| Formula | Symmetry | System | Theory | Remark | Result |
|---|---|---|---|---|---|
| amorphous 23.5In2O3-44.4SnO2-32.1ZnO (mol%) | - | - | r2SCAN+rVV10 | a learned potential made the glass | specific heat capacity in the harmonic approximation at 500 K 0.449 J/(g K); specific heat capacity in the harmonic approximation at 600 K 0.463 J/(g K) |
| Ni3Cd | I4/mmm | on the lattice of Ni3Ga | r2SCAN+SOC | - | N(E) within ~0.2 eV of EF 0.966 states/eV per atom; largest local spin magnetic moment μ_spin 0.567 μ_B; largest magnitude of the atomic orbital moment μL 0.058 μ_B |
| tetragonal KCo2S2 | I4/mmm, #139 | - | r2SCAN+rVV10 | - | net magnetic moment μ 1.00 μB per atom |
| hexagonal Ag2B | P63/mmc, #194 | - | PET-OMat-S (machine-learned potential) | - | atomic volume 14.4 Å³ per atom |